Sc3Ni8Pd (R3m, rhombohedral) by r²SCAN => convex hull distance ΔE_hull 1 meV per atom, cohesive energy (E_coh) 4.90 eV per atom, total density of states (TDOS) at EF 0.84 per eV per atom, bare linear specific-heat coefficient γb 23.6 mJ/(mol K²), ρ 7.55 g/cc
TaNb2W (Fm-3m) by r²SCAN => convex hull distance ΔE_hull 45 meV per atom, cohesive energy (E_coh) 7.21 eV per atom, total density of states (TDOS) at EF 1.01 per eV per atom, bare linear specific-heat coefficient γb 9.52 mJ/(mol K²), ρ 13.16 g/cc, heat of formation with spin-orbit effects included -0.002 eV per atom
VMn2As4 (C2/m, monoclinic) by r²SCAN => convex hull distance ΔE_hull 60 meV per atom, cohesive energy (E_coh) 3.61 eV per atom, total density of states (TDOS) at EF 0.28 per eV per atom, bare linear specific-heat coefficient γb 4.55 mJ/(mol K²), ρ 6.13 g/cc
YZnF6 (Fm-3m, cubic) by r²SCAN => convex hull distance ΔE_hull 154 meV per atom, cohesive energy (E_coh) 4.42 eV per atom, total density of states (TDOS) at EF 0.32 per eV per atom, bare linear specific-heat coefficient γb 6.08 mJ/(mol K²), ρ 3.28 g/cc
CoPTe (Pmn21) by r²SCAN => convex hull distance ΔE_hull 103 meV per atom, cohesive energy (E_coh) 3.70 eV per atom, total density of states (TDOS) at EF 0.10 per eV per atom, bare linear specific-heat coefficient γb 0.69 mJ/(mol K²), ρ 7.06 g/cc, heat of formation with spin-orbit effects included -0.235 eV per atom
Sr2Ga7Si (P-4m2, tetragonal) by r²SCAN => convex hull distance ΔE_hull 44 meV per atom, cohesive energy (E_coh) 3.23 eV per atom, total density of states (TDOS) at EF 0.20 per eV per atom, bare linear specific-heat coefficient γb 4.7 mJ/(mol K²), ρ 5.51 g/cc
Ca2NiH6 (Fm-3m, cubic) by r²SCAN => convex hull distance ΔE_hull 29 meV per atom, cohesive energy (E_coh) 3.06 eV per atom, total density of states (TDOS) at EF 0.016 per eV per atom, bare linear specific-heat coefficient γb 0.36 mJ/(mol K²), ρ 2.80 g/cc
Y2NiRh (P21/m, monoclinic) by r²SCAN => convex hull distance ΔE_hull 10 meV per atom, cohesive energy (E_coh) 5.20 eV per atom, total density of states (TDOS) at EF 0.59 per eV per atom, bare linear specific-heat coefficient γb 5.60 mJ/(mol K²), ρ 6.82 g/cc
RhPt4Cu3 (I4/mmm, tetragonal) by r²SCAN => convex hull distance ΔE_hull 20 meV per atom, cohesive energy (E_coh) 5.11 eV per atom, total density of states (TDOS) at EF 0.58 per eV per atom, bare linear specific-heat coefficient γb 10.88 mJ/(mol K²), ρ 16.21 g/cc, heat of formation with spin-orbit effects included -0.124 eV per atom
InTi4S8 (R-3m, rhombohedral) by r²SCAN => convex hull distance ΔE_hull 13 meV per atom, cohesive energy (E_coh) 4.87 eV per atom, total density of states (TDOS) at EF 0.32 per eV per atom, bare linear specific-heat coefficient γb 9.9 mJ/(mol K²), ρ 3.36 g/cc
HfRuGa2 (P21/m, monoclinic) by r²SCAN => convex hull distance ΔE_hull 82 meV per atom, cohesive energy (E_coh) 5.09 eV per atom, total density of states (TDOS) at EF 0.48 per eV per atom, bare linear specific-heat coefficient γb 4.48 mJ/(mol K²), ρ 10.73 g/cc, heat of formation with spin-orbit effects included -0.505 eV per atom
Ba2LaF8 (Immm, orthorhombic) by r²SCAN => convex hull distance ΔE_hull 59 meV per atom, cohesive energy (E_coh) 5.24 eV per atom, total density of states (TDOS) at EF 0.44 per eV per atom, bare linear specific-heat coefficient γb 11.3 mJ/(mol K²), ρ 5.54 g/cc